Computed values

[r2SCAN with HSE06 band edges] double perovskite Sr2SmSbO6, Mg atom occupying a Sm lattice site: number of unpaired non-4f electrons (q = +1) = 0.00, number of unpaired non-4f electrons (q = 0) = 1, number of unpaired non-4f electrons (q = -1) = 0.00
[r2SCAN+rVV10 with HSE06 band edges] monoclinic Cs3Pr2PmS6 in C2/m, praseodymium-on-promethium antisite (Pr_Pm): number of unpaired non-4f electrons (q = +1) = 1, number of unpaired non-4f electrons (q = 0) = 0.00